DFT results

B₂AsN (space group P4̄m2); PBEsol; ΔH_mix relative to BN (F4̄3m) and BAs (F4̄3m): 714.3 meV/atom